| formula | symmetry | system | method | result |
|---|---|---|---|---|
| Cs2NaBiCl6 | Fm-3m | electrons | r2SCAN with spin–orbit coupling | thermoelectric power (TEP) at 900 K with doping of 1e+18 per cubic centimetre -719 uV/K; thermoelectric power (TEP) at 900 K with doping of 1e+19 per cubic centimetre -520 uV/K; thermoelectric power (TEP) at 900 K with doping of 1e+20 per cubic centimetre -323 uV/K; thermoelectric power (TEP) at 900 K with doping of 1e+21 per cubic centimetre -124 uV/K |
| Ra2Yb(BO3)2 | C2/m | - | DFT-r2SCAN | onset of interband transitions 1.21 eV; fraction of incident sunlight absorbed by an opaque specimen 89 %; visible light transmission (VLT) through a 10 nm film 88 %; hyperbolic bandwidth 0.00 eV; absorptive part ε2 of the interband dielectric function averaged from 800 to 2500 nm 0.84 |
| VAlB | Cmcm | - | DFT-PBEsol | average volume per atom 10.8 Å³ per atom |
| Ca4AsSe2Cl | I4/mmm | - | vdW-DF | formation enthalpy -2.08 eV atom⁻¹ |
| mückeite (BiCuNiS3) | - | - | DFT-r2SCAN | compression modulus 61 GPa |
| cubic vanadium dihydride (111)/B20 PdGa (100) interface | - | - | r2SCAN+rVV10 | work of separation W_sep 1.45 J/m^2; shortest distance across the interface 1.81 angstrom; ΔΦ (VH2 relative to PdGa) 0.0169 eV |
| ordered Hf0.5Zr0.5O2 | No. 7 | F–H complex (F_O–H_i), an ordered alloy | PBE0 | ε(2+/0) − Ev 4.19 eV; ε(0/2-) − Ev 5.46 eV |
| germanium disulfide (GeS2) | No. 122 | -1.5% biaxial strain in the (001) plane | PET-OMat-S (machine-learned potential) | wavenumber of the lowest-lying optical phonon at the Brillouin zone centre (negative if imaginary) 87.44 cm⁻¹ |
| Ag2WSe4 | No. 121 | - | r2SCAN+rVV10 | compression modulus 24 GPa |
| PbSnTe2 | Pmmn | - | DFT-HSE06 | computed direct gap Eg,dir 0.656 eV |
| CdAlPSe | R3m | on the lattice of ZnAlPSe | DFT (LDA) | wavenumber of the lowest-lying optical phonon at the Brillouin zone centre (negative if imaginary) 31.45 cm⁻¹ |
| Bi2Sn3Sb6 | No. 160 | at 2 GPa | DFT-r2SCAN | a-axis lattice constant 4.363 angstrom; lattice parameter c 59.36 angstrom; density 7.660 g/cc; avg. NN distance rNN 2.996 angstrom; minimum first-shell distance around Bi 3.018 angstrom; distance from Bi to its farthest first-shell neighbor 3.318 angstrom |